First-principles data

We ran r²SCAN on CuMgCa$_2$ (space group Cmcm) and found that its mean atoms-in-molecules (AIM) charge on Ca is 1.20 e, its mean atoms-in-molecules (AIM) charge on Mg is -0.12 e and its mean atoms-in-molecules (AIM) charge on Cu is -2.29 e.
We ran r²SCAN on In$_6$Cu$_6$Ca (space group Immm) and found that its mean atoms-in-molecules (AIM) charge on Ca is 1.31 e, its mean atoms-in-molecules (AIM) charge on Cu is -0.26 e and its mean atoms-in-molecules (AIM) charge on In is 0.04 e.